Simulation summary

formula; symmetry; functional; result
Y3InO; Pm-3m; r2SCAN; lowest optical phonon at the zone centre (negative if imaginary) 113.5 cm⁻¹
MgFeRh2; P4/mmm; r2SCAN; "site moments (Mg) -0.05 μB; site moments (Fe) 3.44 μB; site moments (Rh) 0.63 μB"